Simulation summary

## MnAlSi [I4mm], (101) surface, ending in Si over Mn
r2SCAN meta-GGA results
work function Φ: 4.95 eV

## Zr₂Pt₉Ga [P4/mmm, tetragonal]
r2SCAN meta-GGA results
imaginary dielectric function ε2 (interband only) at 0.5 eV: 19
imaginary dielectric function ε2 (interband only) at 0.75 eV: 26
imaginary dielectric function ε2 (interband only) at 1 eV: 29
imaginary dielectric function ε2 (interband only) at 1.25 eV: 23
imaginary dielectric function ε2 (interband only) at 1.5 eV: 34
imaginary dielectric function ε2 (interband only) at 2 eV: 35

## Tb2Co2I [P63/mmc]
r2SCAN meta-GGA results
modulus of elasticity in shear: 31.0 GPa
E: 79.5 GPa
Poisson's ratio σ: 0.28
ρ: 7.99 g/cc
inverse volume compressibility: 59.5 GPa
universal anisotropy index A^U: 0.36

## BaHfPd₂Sb₂ [P-3m1, trigonal]
r2SCAN meta-GGA results
calculated electronic band gap: 0.00 eV

## ordered SnS₀.₂₅Se₀.₇₅ [R-3m, rhombohedral], -3.6% uniaxial deformation along [1-100]
DFT (PBEsol) results
minimum optical phonon frequency ω_min at the Γ point (imaginary modes negative): 33.21 cm-1

## Ca₆ZnGa [I4/mmm, tetragonal]
r2SCAN meta-GGA results
Re(ε) at 633 nm: -9.7
imaginary part of the dielectric constant at a wavelength of 633 nm: 5.5

## Fe₇Ge [I4/mmm, tetragonal]
r2SCAN meta-GGA results
maximum ρλ over the transport axes: 15.7 ×10⁻¹⁶ Ω m²
charge-current spin polarization Pj: 68 %

## an amorphous solid of 12.2% Sc2O3, 22.0% Al2O3, 65.8% SiO2 by moles
r2SCAN+rVV10 results
remark: a learned potential made the glass
phonon heat capacity Cv(500 K) in the harmonic approximation: 0.949 kJ/(kg K)
phonon heat capacity Cv(600 K) in the harmonic approximation: 1.00 kJ/(kg K)

## RbTlFeCl₄ [P-1, triclinic]
r2SCAN+U+rVV10 results
energy above the convex hull: 51 meV atom⁻¹
ρ: 3.97 g/cc
SOC-corrected formation energy: -1.454 eV/atom

## Al₂IrO₅ [P2₁/c, monoclinic]
r2SCAN meta-GGA results
average volume per atom: 9.3 Å3/atom

## Nb₂Ru₅CuB₂ [P4/mbm, tetragonal]
r2SCAN meta-GGA results
minimum ruthenium–boron bond distance d_min: 2.16 Å
minimum niobium–boron bond distance d_min: 2.56 Å
minimum ruthenium–copper bond distance d_min: 2.56 Å

## ZnV₃O₈ [Iba2, orthorhombic]
HSE06 hybrid DFT results
electronic dielectric constant: 4.35
optical index n: 2.09
birefringence magnitude: 0.008
reflectance R (hν < Eg): 0.124
electronic part of the polarisability (αel): 18.6 Å³ per formula unit

## SrPd₂Zn₃ [Cmcm, orthorhombic]
r2SCAN meta-GGA results
reflectance at 450 nm: 56 %
reflectance at 550 nm: 61 %
reflectance at 633 nm: 63 %
reflectance at 650 nm: 64 %

## GeSi₂ [Pbam, orthorhombic]
r2SCAN+rVV10 results
net magnetization: 0.00 Bohr magnetons per atom

## FeSeO₄ [Cmcm, orthorhombic]
r2SCAN+U results
electron mass parallel to the a-axis: 0.41 mₑ
effective electron mass in the b direction: 0.56 mₑ
effective electron mass in the c direction: 0.57 mₑ

## usovite (Ba₂CaMgAl₂F₁₄), (310) face, terminated by 3 F, with 2 F beneath, from the bulk band edges
r2SCAN meta-GGA results
surface ionization energy: 9.24 eV

## K2HgCl4·H2O [Pbam], (001) surface, ending in K2Cl2 over HgO, from the bulk band edges
HSE06 hybrid DFT results
surface electron affinity χ: 2.73 eV

## Ti₅WIr₄ [P4/mmm, tetragonal]
MACE-MPA-0 (machine-learned potential) results
formation enthalpy: -0.70 eV/atom

## ordered Sn₁.₅Si₁.₅C [Pmm2, orthorhombic]
DFT (PBEsol) results
calculated electronic band gap: 0.00 eV

## In₂RuI₈ [C2/m, monoclinic], Mössbauer hyperfine parameters of 99Ru
r2SCAN+rVV10 results
Ru IS vs. Ru metal: -0.85 mm/s
eQV_zz(Ru): -0.20 mm/s
principal component of the electric field gradient at the ruthenium site: -2.62 ×10²¹ V/m²
EFG asymmetry parameter η at the Ru site: 0.57

## NpNi₂Si₂ [I4/mmm, tetragonal]
r2SCAN meta-GGA results
volume-normalised absorption cross-section of a small spherical particle in water over 400–700 nm: 18 μm²/μm³
volume-normalised absorption cross-section of a small spherical particle in water over 700–1350 nm: 8.1 μm²/μm³

## melilite-type Na₂LiBe₂F₇
r2SCAN meta-GGA results
stiffness matrix element C11: 68.4 GPa
stiffness matrix element C12: 38.2 GPa
stiffness matrix element C13: 24.5 GPa
stiffness matrix element C33: 71.7 GPa
stiffness matrix element C44: 11.1 GPa
stiffness matrix element C66: 27.1 GPa

## σ-Ni₂P₂O₇
r2SCAN+U results
modulus of elasticity in shear: 73.0 GPa
E: 186 GPa
Poisson's ratio σ: 0.27
ρ: 4.23 g/cc
inverse volume compressibility: 136 GPa
universal anisotropy index A^U: 0.45
lab value: Ni2P2O7 (β, C2/m): density 4.1698 g/cm³ (single crystal, 853 K, X-ray density, high-temperature Weissenberg X-ray)

## X1 oxyorthosilicate-type La₂SiO₅(100) with a Ni(111) overlayer
r2SCAN+rVV10 results
interfacial distance: 2.08 Å